Simulation summary

At the r2SCAN level, Ca2CdMn2O7 (Cmcm) (remark: another spin order may be lower) shows a net magnetic moment of 6.0 μB per formula unit. At the LDA level, MnCu2Sb (Fm-3m) (remark: another spin order may be lower) shows a net magnetic moment of 3.74 μB per formula unit. At the r2SCAN+rVV10 level, orthorhombic K2PdBr3F3 (Fmm2) shows a net magnetic moment of 0.00 μB per formula unit. At the PBE+U level, triclinic NaCrAsO4 (P-1) (remark: another spin order may be lower) shows a net magnetic moment of 4.00 μB per formula unit. According to r2SCAN+rVV10, rhombohedral KLaO2 (R-3m) has a net magnetic moment of 0.00 μB per formula unit. At the r2SCAN level, monoclinic CsAg(OH)2 (C2) shows a net magnetic moment of 0.00 μB per formula unit. At the vdW-DF2 level, spinel CuRh2S4 (Fd-3m) shows a net magnetic moment of 0.00 μB per formula unit. At the r2SCANh level, monoclinic CuAlPN3 (P2_1) shows a net magnetic moment of 0.00 μB per formula unit. According to r2SCAN, tetragonal Ta2O3F4 (P4/mbm) has a net magnetic moment of 0.00 μB per formula unit. At the r2SCAN+rVV10 level, C12H14Cl4N2O2U (P-1) shows a net magnetic moment of 0.00 μB per formula unit. According to PBEsol, orthorhombic Cr3Ni5 (Cmmm) (remark: doubtful) has a net magnetic moment of 2.00 μB per formula unit. At the r2SCAN level, monoclinic yttrium monoaluminate (C2/c) shows a net magnetic moment of 0.00 μB per formula unit. At the r2SCAN level, orthorhombic Ta4Mo3Rh (Pmmm) shows a net magnetic moment of 0.00 μB per formula unit. According to r2SCAN, K6O(CO3)2 (R-3) has a net magnetic moment of 0.00 μB per formula unit. At the r2SCAN+rVV10 level, Cu16Mg8Sn7MoTe32 (I-42m) (remark: the magnetic order is undecided) shows a net magnetic moment of 2.00 μB per formula unit. According to r2SCAN, famatinite-type Cu3SbSe4 has a net magnetic moment of 0.00 μB per formula unit.